DFT results

According to DFT-r2SCAN, RbSnIO6 (P6322) has an electron effective mass m* of 0.61 m₀.
At the r²SCAN+rVV10 level, Rb3UPu2S6 (C2/m) shows an electron effective mass m* of 6.50 m₀.
According to DFT-r2SCAN, FeAs4 (C2/c) has an electron effective mass m* of 0.66 m₀.
According to r²SCAN+rVV10, Rb3TbEr2S6 (C2/m) has an electron effective mass m* of 0.53 m₀.
According to DFT-r2SCAN, CaCO3 (P321) has an electron effective mass m* of 2.10 m₀.
According to DFT-r2SCAN, GaAl2P3 (Cc) has an electron effective mass m* of 0.36 m₀.
According to DFT-r2SCAN, HgB4O6F2 (P-1) has an electron effective mass m* of 1.10 m₀.
At the DFT-r2SCAN level, NaSrCoH6 (F-43m) shows an electron effective mass m* of 0.79 m₀.